First-principles data

* Zn2GeSe4 (I-4): r2SCAN+rVV10 cell volume 327.6 Å³, number of formula units Z 2, volume per atom 23.40 Å³